Computed values

TiRuIrPt (Pmmm) by r2SCAN meta-GGA => shear modulus 167 GPa, Young's modulus 419 GPa, Poisson ratio 0.26, density 15.5 g/cm³, hydrostatic bulk modulus 287 GPa, universal anisotropy index 0.52
InMoO4F (C2/m, #12) by r2SCAN meta-GGA => static permittivity 6.0
Tl3Ca2UTe6 (thallium calcium uranium telluride) (C2/m, #12) by r2SCAN+rVV10 => bulk modulus 32 GPa
BaNiF4 (Cmc21), neutral F vacancy, site 4a at 0 0.33 0.77, F-rich by r2SCAN+U => change of net moment 1 μB
AsOBr (C2, #5) by r2SCAN+rVV10 shifted to the HSE06 gap => refractive index at 589 nm (at 43° from c) 1.90, refractive index at 589 nm (along b) 1.96, refractive index at 589 nm (at 27° from a) 2.40
Rb2PtP2 (rubidium platinum phosphide) (Cmcm, #63) by r2SCAN+rVV10 => cohesive energy with spin-orbit coupling 3.49 eV/atom
Li4C4Bi (R-3m) by r2SCAN meta-GGA => phonon-limited resistivity at 300 K 19.6 μΩ cm
Pt-Zn compound PtZn4 (I4/m, #87) by r2SCAN meta-GGA => width of hyperbolic range 0.00 eV, mean interband ε2 from 800 to 2500 nm 43
Nb4CoAg2 (Cmmm) by SOGGA11 => volume 16.9 Å³/atom
NiGa2 (P4/mmm) by DFT (PBEsol) => lowest optical phonon at the zone centre (negative if imaginary) 110.6 cm⁻¹
InAlN2 (Pna21) by r2SCAN meta-GGA => spontaneous polarisation 121 μC/cm², switching barrier upper bound 222 meV/atom, polar well depth upper bound 222 meV/atom, ideal switching field upper bound 40.3 MV/cm, non-polar reference's energy above the crystal 222 meV/atom
Zr6VSb2 (zirconium vanadium antimonide) (P-62m, #189) by HSE06 hybrid DFT => theoretical band gap 0.00 eV
CsKIn2I8 (cesium potassium indium iodide) (R-3, #148) by r2SCAN+rVV10 => energy of formation -1.02 eV/atom
CaYCuSe3 (calcium yttrium copper selenide) (Cmcm, #63), (011) surface plane, outermost layer Cu, subsurface Se by r2SCAN meta-GGA => surface energy 0.49 J/m2
CrCl3 (chromium(III) chloride) (C2/m, #12), T/K = 600 by r2SCAN+U+rVV10 => lattice thermal conductivity (a) 5.5 W/(m K), lattice thermal conductivity (b) 5.2 W/(m K), lattice thermal conductivity (c) 1.2 W/(m K)
Ga4CN2O (I-42m, #121) by BLYP => volume 12.7 Å³/atom
CaMg2WN4 (calcium magnesium tungsten nitride) (Pmn21, #31), holes by HSE06+SOC => Seebeck coefficient at 900 K (doping 1e+18 per cm³) 863 μV/K, Seebeck coefficient at 900 K (doping 1e+19 per cm³) 665 μV/K, Seebeck coefficient at 900 K (doping 1e+20 per cm³) 467 μV/K, Seebeck coefficient at 900 K (doping 1e+21 per cm³) 269 μV/K
Co2VGe (cobalt vanadium germanide) (P63/mmc, #194) by r2SCAN meta-GGA => mean Bader charge (Co) -0.51 e, mean Bader charge (V) 1.16 e, mean Bader charge (Ge) -0.14 e
In4Al2P3Sb2As (R3, #146) by DFT-LDA (remark: doubtful: it includes the strain energy of another functional's geometry) => energy of mixing from In4Al2P3As3 and In4Al2P3Sb3 in the R3 structure 4.990 meV/atom
defect chalcopyrite zinc aluminum telluride by r2SCAN and r2SCAN+rVV10 (remark: signs depend on the cell's orientation) => electrons' part of the Pockels coefficient (r41) -2.94 pm/V, electrons' part of the Pockels coefficient (r63) -2.95 pm/V, electrons' part of the Pockels coefficient (r51) 0.36 pm/V, electrons' part of the Pockels coefficient (r13) 0.36 pm/V
Mg2CdGeS4 (Cm, #8), +2% (001) biaxial strain by r2SCAN+rVV10 => theoretical smallest direct gap 1.121 eV
K2AgVS4 (potassium silver vanadium sulfide) (Fddd, #70), after r2SCAN+rVV10 structural relaxation by G₀W₀@HSE06 => theoretical band gap 2.83 eV
CaTcO4Br (C2/m) by r2SCAN meta-GGA => distance to the next valence band 0.10 eV
Sn5S2Se2Te (R3m, #160), pressurized to 2 GPa by MS0 => volume 25.9 Å³/atom